Calculated properties

Q: What does r²SCAN+D3(BJ) give for ICl (#8)?
A: The unit cell volume is 298.0 Å³ and the number of atoms in the cell is 8.

Task: estimate the r2SCAN meta-GGA result for SrCa3Ni8 (R3m).
Answer: unit cell volume (hexagonal axes) 555.8 Å³ and number of formula units Z 3

Task: estimate the SevenNet-l3i5 (machine-learned potential) result for VTaC2 (#187).
Answer: conventional cell volume (Z = 1) 42.10 Å³ and volume per atom 10.53 Å³

Task: estimate the r²SCAN+rVV10 result for Sn2Pb2SeSTe2 (#6).
Answer: volume of the conventional unit cell 237.3 Å³ and number of formula units Z 1

Q: What does r²SCAN+rVV10 give for NpNaKCl6 (#163)?
A: The volume of the conventional unit cell is 549.0 Å³ and the number of formula units Z is 2.

Q: What does WC give for PtCo (#221)?
A: The unit cell volume (Z = 1) is 26.48 Å³.

Q: What does DFT (PBEsol) give for VAg3NaTe4 (#215)?
A: The unit cell volume is 272.8 Å³ and the number of formula units Z is 1.

Q: What does PBE+D3(BJ) give for hexagonal ZnTe (#186)?
A: The unit-cell volume is 113.0 Å³ and the number of atoms in the cell is 4.

Q: What does EAM (force field) give for Mo5Ta (#10)?
A: The cell volume (6 atoms) is 95.63 Å³.

Task: estimate the SevenNet-l3i5 (machine-learned potential) result for D022 Ni3Ta (#139).
Answer: unit-cell volume 98.81 Å³ and number of atoms in the cell 8

Task: estimate the r²SCAN+rVV10 result for ZrZn2S4 (#162).
Answer: unit cell volume 442.5 Å³, number of formula units Z 3 and volume per atom 21.07 Å³

Task: estimate the r²SCAN+U+rVV10 result for MnRbICl6 (#8).
Answer: conventional cell volume (18 atoms) 526.9 Å³ and volume per atom 29.27 Å³

Task: estimate the r²SCAN+U result for Na2Ni(SeO4)2·2H2O (P-1).
Answer: volume of the unit cell (19 atoms) 202.0 Å³

Task: estimate the r2SCAN meta-GGA result for Al2OsPa (#225).
Answer: cell volume (16 atoms) 281.0 Å³

Q: What does r2SCAN meta-GGA give for AlIn5P5As (#156)?
A: The volume of the unit cell (Z = 1) is 303.2 Å³.

Q: What does r²SCAN+rVV10 give for Tl2SbCl3F2 (#2)?
A: The unit-cell volume (24 atoms) is 586.8 Å³.

Task: estimate the DFT (PBEsol) result for Ca2TeSe (#123).
Answer: conventional cell volume 113.7 Å³, number of formula units Z 1 and volume per atom 28.44 Å³

Q: What does DFT (PBEsol) give for HgCdMgTe3 (#156)?
A: The unit cell volume (6 atoms) is 204.4 Å³.

Task: estimate the r2SCAN meta-GGA result for Sc3AsS2 (#164).
Answer: volume of the conventional unit cell (Z = 1) 111.7 Å³

Task: estimate the r²SCAN+rVV10 result for BaMg5Bi4 (P-3m1).
Answer: conventional cell volume 306.5 Å³ and number of formula units Z 1

Q: What does DFT (PBE) give for NiCoMnGe (#216)?
A: The volume of the unit cell is 193.6 Å³ and the number of formula units Z is 4.

Task: estimate the r2SCAN meta-GGA result for LuAsSe (#62).
Answer: conventional cell volume (12 atoms) 254.8 Å³

Q: What does OFR2 give for Pt6TiHf2Sr3 (#65)?
A: The unit cell volume (24 atoms) is 491.2 Å³.

Q: What does MACE-MPA-0 (machine-learned potential) give for Pa4S7O (#215)?
A: The conventional cell volume is 262.7 Å³ and the number of atoms in the cell is 12.

Q: What does HSEsol+SOC give for Nb2Mo (Cmcm)?
A: The volume of the unit cell is 199.0 Å³ and the number of atoms in the cell is 12.

Q: What does DFT (PBEsol) give for pyrochlore Sn2Lu2O7?
A: The volume of the conventional unit cell is 1076 Å³ and the number of formula units Z is 8.

Q: What does PET-OMAD-S (machine-learned potential) give for Cd6SeSTe4 (#143)?
A: The unit cell volume (Z = 1) is 377.5 Å³.

Task: estimate the HISS result for Sn4InCa (#12) (remark: doubtful: it relaxed to a cell whose proportions differ from the given one's by over 8%).
Answer: unit cell volume 335.8 Å³ and number of atoms in the cell 12

Task: estimate the r2SCAN meta-GGA result for TaW2HfC4 (#12).
Answer: unit cell volume 176.2 Å³ and number of atoms in the cell 16

Q: What does PBE+D3(BJ) give for CuI (#156)?
A: The cell volume V is 309.2 Å³ and the number of formula units Z is 6.

Task: estimate the PET-OMAD-S (machine-learned potential) result for dhcp Pd.
Answer: unit-cell volume (4 atoms) 58.28 Å³

Task: estimate the HSE06 hybrid DFT result for Co2CdP2 (#139).
Answer: cell volume (Z = 2) 128.8 Å³